When LaYNi<sub>2</sub>Ge<sub>2</sub> (P-3m1) is calculated with r2SCAN (remark: metallic, and in good metals electrons carry most of the heat), the bulk over shear modulus is 2.71, the longitudinal sound speed is 4.62 km/s, the transverse sound speed is 2.30 km/s, the mean sound speed is 2.58 km/s, the Debye temperature is 283 K and the minimum lattice thermal conductivity is 0.70 W/(m K).
We ran r2SCAN on Ca2Ru2Ga (Immm) (remark: metallic, and in good metals electrons carry most of the heat) and found that its bulk over shear modulus is 2.21, its longitudinal sound speed is 5.00 km/s, its transverse sound speed is 2.65 km/s, its mean sound speed is 2.97 km/s, its Debye temperature is 321 K and its minimum lattice thermal conductivity is 0.76 W/(m K).
When Li2SrGeS4 (I-42m) is calculated with r2SCAN, the bulk over shear modulus is 1.76, the longitudinal sound speed is 5.14 km/s, the transverse sound speed is 2.93 km/s, the mean sound speed is 3.25 km/s, the Debye temperature is 351 K and the minimum lattice thermal conductivity is 0.80 W/(m K).
When SrLaCoO4 (Cmcm) is calculated with r²SCAN+U, the bulk over shear modulus is 1.69, the longitudinal sound speed is 6.66 km/s, the transverse sound speed is 3.83 km/s, the mean sound speed is 4.25 km/s, the Debye temperature is 542 K and the minimum lattice thermal conductivity is 1.5 W/(m K).